First-principles data

| Formula | Space group | System | Method | Remark | Result |
|---|---|---|---|---|---|
| Ga2In2IrSr | Pmma | - | r2SCAN meta-GGA | - | permittivity at 633 nm (ε1) 10; permittivity at 633 nm (ε2) 31 |
| ZnCdTe2 | P-4m2 | nitrogen replacing tellurium, in the growth that favours it most | r2SCAN+rVV10 with HSE06 band edges | - | formation energy with Fermi level at valence band top (charge 0) 3.05 eV; formation energy with Fermi level at valence band top (charge -1) 3.11 eV |
| Cu2Rh4ZrHf5 | I4/mmm | - | GGA-PBEsol | - | bulk modulus 173 GPa |
| GaSc3O6 | R-3 | magnesium replacing gallium, site 3b at 0 0 0.5, in the growth that favours it most | r2SCAN with HSE06 band edges | further charges may be stable | formation energy with Fermi level in mid gap -0.12 eV |